| Crystal | Symmetry | Functional | Result | experimental value |
|---|---|---|---|---|
| rhodium germanide | #62 | r²SCAN | volume-normalized absorption cross section of a small nanosphere in water (400–700 nm) 12 μm²/μm³; volume-normalized absorption cross section of a small nanosphere in water (700–1350 nm) 4.9 μm²/μm³ | - |
| MgF2 | I41/amd | r²SCAN | B_0 80 GPa | MgF2 (P42/mnm): bulk modulus = 99.1 GPa |